Simulation summary

Crystal & Symmetry & Method & Remark & Result \\
\hline
tristrontium tungstate (Sr$_3$WO$_6$) & R$\bar{3}$ & r²SCAN & - & unit cell volume (hexagonal axes, 30 atoms) 447.9 Å³ \\
TiMo$_2$NiSi$_4$ (titanium molybdenum nickel silicide) & Pm & r²SCAN & doubtful: it relaxed to a cell whose proportions differ from the given one's by over 8% & unit cell volume (8 atoms) 109.1 Å³ \\